{"formula": "YSn2", "sg": "Cmcm", "xc": "r²SCAN", "unscreened Drude plasma energy [eV]": 5.05, "lowest unscreened intraband plasma energy over electric-field directions [eV]": 4.16, "lowest volume plasmon energy E_p [eV]": 14.07, "localised surface plasmon Q factor (−ε_1/ε_2) for 633 nm light": 0.19, "solar absorptivity of the opaque material [%]": 38, "visible light transmission (VLT) through a 10 nm film [%]": 26}